First-principles data

According to rSCAN, HgSb₂Se₂Cl₂ (C2/m) has a calculated smallest direct gap of 1.215 eV.